{"formula": "Nb4V2C3P3", "sg": "C2/c", "xc": "r2SCAN meta-GGA", "N(EF) [per eV per atom]": 0.39}
{"formula": "Ti4GeSe8", "sg": "#166", "xc": "r2SCAN meta-GGA", "N(EF) [per eV per atom]": 0.47}
{"formula": "Mg2MnPd8", "sg": "#12", "xc": "r2SCAN meta-GGA", "N(EF) [per eV per atom]": 0.45}
{"formula": "ScTa3Mn8", "sg": "#8", "xc": "r2SCAN meta-GGA", "N(EF) [per eV per atom]": 0.68}